Simulation summary

r2SCAN+rVV10 predicts that PdAuTe4 (#12) has a formation energy relative to the convex hull of 6 meV per atom, a cohesive energy Ec of 3.25 eV per atom, a total density of states (TDOS) at EF of 0.42 per eV per atom, a bare electronic specific heat coefficient γ of 5.94 mJ/(mol K²), a volumetric mass density of 8.87 g/cm3 and an energy of formation including the spin-orbit interaction of -0.201 eV per atom.

r2SCAN meta-GGA gives Sr6Mg2In (Fmmm) a formation energy relative to the convex hull of 36 meV per atom, a cohesive energy Ec of 2.00 eV per atom, a total density of states (TDOS) at EF of 0.86 per eV per atom, a bare electronic specific heat coefficient γ of 18.36 mJ/(mol K²) and a volumetric mass density of 3.00 g/cm3.

r2SCAN+rVV10 predicts that Ba2SrPd4Sb3 (#115) has a formation energy relative to the convex hull of 56 meV per atom, a cohesive energy Ec of 4.15 eV per atom, a total density of states (TDOS) at EF of 0.43 per eV per atom, a bare electronic specific heat coefficient γ of 10.2 mJ/(mol K²), a volumetric mass density of 7.57 g/cm3 and an energy of formation including the spin-orbit interaction of -0.890 eV per atom.

r2SCAN meta-GGA predicts that ZrTa3Fe8 (#160) has a formation energy relative to the convex hull of 18 meV per atom, a cohesive energy Ec of 5.67 eV per atom, a total density of states (TDOS) at EF of 0.87 per eV per atom, a bare electronic specific heat coefficient γ of 24.7 mJ/(mol K²), a volumetric mass density of 10.86 g/cm3 and an energy of formation including the spin-orbit interaction of -0.098 eV per atom.